Simulation summary

Formula & Symmetry & Functional & Remark & Formation energy per atom [eV atom⁻¹] & measured \\
\hline
Cs$_2$MnS$_2$ & Ibam & r²SCAN+rVV10 & - & -1.37 & - \\
AgPtGaO$_4$ & Imma & r2SCAN meta-GGA & - & -1.03 & - \\
Zr2InTe4 & P2/m & r²SCAN+SOC & doubtful: it includes the strain energy of another functional's geometry & -0.88 & - \\
AgCu2SbS4 & I-42m & GGA-PBEsol & - & -0.21 & - \\
BaRuN$_3$ & Cmcm & vdW-DF-cx & - & -0.62 & - \\
Nb$_2$MoAu$_2$ & I4/mmm & RPA@r²SCAN & - & -0.17 & - \\
NdFeSi3 & I4mm & GGA-PBEsol & - & -0.69 & - \\
LiBO$_2$ (lithium metaborate) & Pna2$_1$ & PBE0 & - & -2.49 & LiBO2 (P21/c): formation enthalpy = -1019.2 kJ/mol (298.15 K) \\